DFT results

InGaN2 [Pmc21], Al at an interstitial site / r2SCAN (remark: may include the filling of a band) / insertion voltage for a single Al atom -1.17 V